Computed values

PdTe [Cmcm] was studied in BEEF-vdW, where its volume of the conventional unit cell equals 193.9 Å³ and its number of atoms in the cell equals 8.
Within PET-OMat-S (machine-learned potential), EuRhGe3 [I4mm] is found to have a cell volume of 200.8 Å³ and a number of formula units Z of 2.
Within LDA, Re2P [Pnma] is found to have a volume of the conventional unit cell of 159.6 Å³ and a number of atoms in the cell of 12.
Within r²SCAN, ZrCuP [P4/nmm] is found to have a volume of the unit cell (6 atoms) of 89.22 Å³.
Within LDA, rock-salt CsF [Fm-3m] is found to have a unit-cell volume (8 atoms) of 195.1 Å³.
Within r²SCAN, VNbBi2O8 [I-4m2] is found to have a conventional cell volume of 360.9 Å³ and a number of atoms in the cell of 24.
In2RbCsO4 [I-4] was studied in LDA, where its unit cell volume equals 307.3 Å³, its number of formula units Z equals 2 and its volume per atom equals 19.21 Å³.
BiGa2AlN4 [Aem2] was studied in r²SCAN, where its unit-cell volume (Z = 4) equals 419.4 Å³ and its volume per atom equals 13.11 Å³.
Within r²SCAN, AgAuCaSr [F-43m] is found to have a unit cell volume (16 atoms) of 421.6 Å³.
GaKH2 [Cmcm] was studied in r²SCAN, where its conventional cell volume (Z = 4) equals 287.7 Å³.
delta-TiCu [P4/mmm] was studied in r²SCAN, where its unit cell volume equals 28.16 Å³, its number of atoms in the cell equals 2 and its volume per atom equals 14.08 Å³.
Within WC, CdInSbSe [R3m] is found to have a cell volume (hexagonal axes, Z = 3) of 383.0 Å³ and a volume per atom of 31.92 Å³.
Within AM05, Sn2Ge3C [Imm2] is found to have a unit cell volume of 265.7 Å³ and a number of formula units Z of 2.
BaS2 [C2/c] was studied in r²SCAN, where its cell volume V (Z = 4) equals 357.5 Å³.
Within r²SCANh, GaZn15Mg7NaN16 [P3m1] is found to have a cell volume of 437.6 Å³ and a number of formula units Z of 1.
Within PBE, Cs5Te2Cl [Cmcm] is found to have a unit cell volume of 2395 Å³, a number of atoms in the cell of 32 and a volume per atom of 74.85 Å³.
Within r²SCAN+rVV10, CuSc2Mg2 [I4/mmm] is found to have a cell volume (10 atoms) of 205.0 Å³.
Within MACE-MPA-0 (machine-learned potential), Al2YLaO6 [R32] is found to have a unit cell volume (hexagonal axes) of 324.5 Å³ and a number of formula units Z of 3.
Within PBEsol, Hg4CdS3Te2 [Cm] is found to have a cell volume V of 572.0 Å³ and a number of formula units Z of 2.
Within vdW-DF3-opt2, CdI2-type RhTe2 is found to have a unit-cell volume (Z = 1) of 72.09 Å³.
Within r²SCAN, K2NbO4H [Pc] is found to have a unit cell volume (Z = 4) of 429.8 Å³ and a volume per atom of 13.43 Å³.
InHg2AgSe4 [P1] was studied in r²SCAN, where its cell volume (16 atoms) equals 462.2 Å³ and its volume per atom equals 28.89 Å³.
Within PET-OMat-S+D3(BJ) (machine-learned potential), AlInSc2N4 [R-3m] is found to have a volume of the conventional unit cell (hexagonal axes) of 260.2 Å³ and a number of formula units Z of 3.
ordered CdTe0.75Se0.25 [P63mc] was studied in bond-order (force field), where its cell volume (16 atoms) equals 517.2 Å³ and its volume per atom equals 32.32 Å³.